DFT results

When Ag2MgGeTe4 (I-4) is calculated with Meep, on r²SCAN with the gap of HSE06, the wire-grid extinction ratio at 248 nm is 39.2 dB and the wire-grid transmittance at 248 nm is 43 %. When rhombohedral As1 Br2 N4 Zr4 (R-3m) (gap: HSE06, wavelength: 248, period: 100, width: 30, height: 150) is calculated with Meep, on r²SCAN+rVV10, the wire-grid extinction ratio at 248 nm is 44.8 dB and the wire-grid transmittance at 248 nm is 42 %.